First-principles data

orthorhombic Ag8MnS8Sn3Te4 in Fmm2 by r2SCAN+rVV10 -> heat of formation -0.24 eV/atom
rhombohedral FeMn3Si4 in R3 by r2SCAN meta-GGA -> heat of formation -0.32 eV/atom
tetragonal CaY2Zn2 in P4/mbm by PET-OMAD-S (machine-learned potential) -> heat of formation -0.23 eV/atom
rhombohedral CaSe2Y in R-3m by DFT (PBEsol) -> heat of formation -1.95 eV/atom
Mo5Sn in Cmmm by DFT (PBEsol) -> heat of formation 0.13 eV/atom
monoclinic S4SnThTl2 in P2/m by DFT (PBEsol) -> heat of formation -1.00 eV/atom
tetragonal RhSi6Sr in P4/mmm by DFT (PBEsol) -> heat of formation -0.37 eV/atom
hexagonal Mo2NiRu3 in P-6m2 by PET-OMat-S (machine-learned potential) -> heat of formation 0.08 eV/atom
triclinic LiC3H2N7·H2O in P-1 by r2SCAN+rVV10 -> heat of formation -0.21 eV/atom
KCs4CuO2Se in P4/mmm by SCAN (remark: doubtful: it includes the strain energy of another functional's geometry) -> heat of formation -1.21 eV/atom
orthorhombic Cd6STe5 in C222 by r2SCAN-L (remark: doubtful: it includes the strain energy of another functional's geometry) -> heat of formation -0.56 eV/atom
tetragonal BiLaSn in P4/nmm by r2SCAN meta-GGA -> heat of formation -0.72 eV/atom
orthorhombic Cl5HgRb2Tl in Cmcm by r2SCAN+rVV10 -> heat of formation -1.56 eV/atom
orthorhombic B2Ni2Tc in Pmmn by r2SCAN meta-GGA -> heat of formation -0.31 eV/atom
triclinic CuLa2MnO6 in P-1 by r2SCAN+U -> heat of formation -2.71 eV/atom
Ti3Ag3Pt2 in R-3m by r2SCAN meta-GGA -> heat of formation -0.21 eV/atom